Computed values

MACE-MPA-0 (machine-learned potential) gives cubic IrLaBa2O6 (Fm-3m) a volume of the conventional unit cell of 649.9 Å³ and a number of formula units Z of 4.